formula & symmetry & system & method & result & experiment \\
\hline
tetragonal barium metatitanate & P4/mbm, no. 127 & - & r²SCAN & crystal density 5.96 g/cm^3; atomization energy per atom 6.45 eV atom⁻¹ & BaTiO3 (P4mm): density 5.9 g/cm³ (single crystal, given as specific gravity) \\
rhombohedral Y$_{2}$Fe$_{3}$Ir & R$\bar{3}$m, no. 166 & - & r²SCAN & crystal density 8.69 g/cm^3; energy above the convex hull of competing phases 49 meV atom⁻¹; atomization energy per atom 5.23 eV atom⁻¹; DOS at the Fermi level 0.40 per eV per atom & - \\
hexagonal KVBr$_{3}$ & P6$_{3}$/mmc, no. 194 & - & r²SCAN & crystal density 3.70 g/cm^3; energy above the convex hull of competing phases 3 meV atom⁻¹; atomization energy per atom 3.48 eV atom⁻¹ & - \\
hexagonal Sr$_{4}$Pt$_{3}$Si$_{5}$ & P$\bar{6}$m2, no. 187 & - & r²SCAN & crystal density 6.43 g/cm^3; energy above the convex hull of competing phases 50 meV atom⁻¹; atomization energy per atom 4.87 eV atom⁻¹; DOS at the Fermi level 0.42 per eV per atom & - \\
cubic LiMg$_{2}$Ga & Fm$\bar{3}$m, no. 225 & - & GGA-PBE & crystal density 2.79 g/cm^3; energy above the convex hull of competing phases -2 meV atom⁻¹; atomization energy per atom 1.99 eV atom⁻¹; DOS at the Fermi level 0.28 per eV per atom & - \\
orthorhombic SnOF$_{2}$ & Pnma, no. 62 & - & r²SCAN+rVV10 & crystal density 5.20 g/cm^3; energy above the convex hull of competing phases 68 meV atom⁻¹; atomization energy per atom 4.36 eV atom⁻¹ & SnOF2 (cubic): density 4.77 g/cm³ \\
NaCl-type rhodium monohydride & - & - & r²SCAN & crystal density 10.63 g/cm^3; atomization energy per atom 3.84 eV atom⁻¹; DOS at the Fermi level 0.50 per eV per atom & - \\
trigonal Hf$_{2}$N$_{2}$Te & P$\bar{3}$m1, no. 164 & - & r²SCAN & crystal density 10.41 g/cm^3; atomization energy per atom 6.54 eV atom⁻¹; DOS at the Fermi level 0.10 per eV per atom & - \\
hexagonal CaZnAsF & P$\bar{6}$m2, no. 187 & at 6 GPa & GGA-PBEsol & crystal density 3.755 g/cm^3; ⟨d$_{NN}$⟩ 2.207 Å; Ca-site bond length averaged over the 5 nearest neighbours 2.546 Å & - \\
monoclinic Nd$_{2}$TiNb$_{2}$O$_{10}$ & P2$_{1}$/c, no. 14 & - & r²SCAN+rVV10 & crystal density 6.75 g/cm^3; energy above the convex hull of competing phases 72 meV atom⁻¹ & - \\
monoclinic BaCu$_{2}$Cl$_{6}$ & P2$_{1}$, no. 4 & - & r²SCAN+rVV10 & crystal density 3.35 g/cm^3; energy above the convex hull of competing phases 67 meV atom⁻¹; atomization energy per atom 3.52 eV atom⁻¹ & - \\
Lu4IrAu3 & Im-3m & - & r²SCAN & crystal density 14.87 g/cm^3; atomization energy per atom 5.25 eV atom⁻¹; DOS at the Fermi level 0.52 per eV per atom & - \\
WFe$_{2}$ Laves phase & - & - & GGA-PBE & crystal density 13.36 g/cm^3; energy above the convex hull of competing phases -13 meV atom⁻¹; atomization energy per atom 6.11 eV atom⁻¹; DOS at the Fermi level 0.91 per eV per atom & - \\
osbornite (titanium(III) nitride) & - & -2.4% uniaxial strain along [110] & GGA-PBEsol & crystal density 5.601 g/cm^3; ⟨d$_{NN}$⟩ 2.086 Å; minimum first-shell distance around Ti 2.086 Å; first-shell Ti bond distance (max.) 2.109 Å; average Poisson strain 0.592 % & unstrained TiN (Fm-3m): density 5.39 g/cm³ \\
tetragonal ScZr$_{2}$TaO$_{8}$ & I$\bar{4}$2m, no. 121 & - & r²SCAN & crystal density 6.67 g/cm^3; energy above the convex hull of competing phases 49 meV atom⁻¹; atomization energy per atom 7.40 eV atom⁻¹ & - \\
SrMnCoP2 & P4/nmm & - & r²SCAN & crystal density 4.86 g/cm^3; energy above the convex hull of competing phases 4 meV atom⁻¹; atomization energy per atom 4.21 eV atom⁻¹; DOS at the Fermi level 0.24 per eV per atom & - \\
NiAuF5 & P4/mmm & - & r²SCAN+U & crystal density 4.88 g/cm^3 & - \\
PtSiS & Pmn21 & - & r²SCAN & crystal density 8.42 g/cm^3; energy above the convex hull of competing phases 39 meV atom⁻¹; atomization energy per atom 5.21 eV atom⁻¹ & - \\
tetragonal SrCuPF & P4/nmm, no. 129 & - & r²SCAN & crystal density 4.88 g/cm^3; energy above the convex hull of competing phases 34 meV atom⁻¹; atomization energy per atom 4.47 eV atom⁻¹; DOS at the Fermi level 0.33 per eV per atom & - \\
tetragonal Zr$_{2}$Pd$_{2}$InSb & I$\bar{4}$2d, no. 122 & - & vdW-DF3-opt2 & crystal density 8.20 g/cm^3; energy above the convex hull of competing phases -1 meV atom⁻¹ & - \\
rhombohedral KCu$_{4}$AsSe & R3m, no. 160 & - & DFT-LDA & crystal density 6.32 g/cm^3; DOS at the Fermi level 0.236 per eV per atom & - \\
LiCuZrS3 & Cmcm & - & r²SCAN & crystal density 3.90 g/cm^3; energy above the convex hull of competing phases 22 meV atom⁻¹; atomization energy per atom 4.70 eV atom⁻¹ & - \\
hexagonal LaZnSi & P$\bar{6}$m2, no. 187 & - & r²SCAN & crystal density 5.69 g/cm^3; energy above the convex hull of competing phases -35 meV atom⁻¹; atomization energy per atom 4.07 eV atom⁻¹; DOS at the Fermi level 0.60 per eV per atom & - \\
hexagonal NaSrBi & P$\bar{6}$2m, no. 189 & - & r²SCAN+rVV10 & crystal density 5.36 g/cm^3; energy above the convex hull of competing phases -82 meV atom⁻¹; atomization energy per atom 2.79 eV atom⁻¹ & - \\